Computed values

With r2SCAN+rVV10, we obtain for AcSnI (No. 164) a total magnetic moment of 0.00 μB per formula unit.
Calculations on Si2HfVN4 (No. 160) with v2-sregTM (remark: another spin order may be lower) yield a total magnetic moment of 1.30 μB per formula unit.
Calculations on CaRhIn5 (No. 123) with r2SCAN yield a total magnetic moment of 0.00 μB per formula unit.
With r2SCAN, we obtain for Co2Pd3Pt3 (No. 69) (remark: not the ground state) a total magnetic moment of 0.00 μB per formula unit.
Calculations on orthorhombic CrVO4 (No. 63) with r2SCAN (remark: not the ground state) yield a total magnetic moment of 3.0 μB per formula unit.
With r2SCAN, we obtain for VGe2O6 (No. 15) a total magnetic moment of 1.00 μB per formula unit.
Calculations on LuYGeAs (No. 160) with r2SCAN+rVV10 yield a total magnetic moment of 0.00 μB per formula unit.
With r2SCAN, we obtain for Cu3O2F2 (No. 14) a total magnetic moment of 0.00 μB per formula unit.
With r2SCAN, we obtain for OsBe2H6 (Fm-3m) a total magnetic moment of 0.00 μB per formula unit.
With HSE06, we obtain for Hf3O3N2 (Cmcm) a total magnetic moment of 0.00 μB per formula unit.
With r2SCAN+U, we obtain for BaVOF4 (No. 43) a total magnetic moment of 1.00 μB per formula unit.
With PBE, we obtain for GdHO (Pnma) a total magnetic moment of 0.00 μB per formula unit.
Calculations on BaSrCaFeO6 (No. 216) with OFR2 yield a total magnetic moment of 4.0 μB per formula unit.
Calculations on Mn3Si (Fm-3m) with LDA (VWN) yield a total magnetic moment of 1.21 μB per formula unit.
Calculations on Sc5ZnSb3 (No. 193) with PBEsol (remark: the magnetic order is undecided) yield a total magnetic moment of 0.61 μB per formula unit.
With r2SCAN+rVV10, we obtain for HgBiAs (No. 156) a total magnetic moment of 0.00 μB per formula unit.